Computed values

## Pd2Te3 (R-3c)
r2SCAN+rVV10 results
average QTAIM charge of Pd: -0.14 e
average QTAIM charge of Te: 0.09 e

## Cs6H5Br (C2/m)
r2SCAN+rVV10 results
average QTAIM charge of Cs: 0.78 e
average QTAIM charge of H: -0.77 e
average QTAIM charge of Br: -0.82 e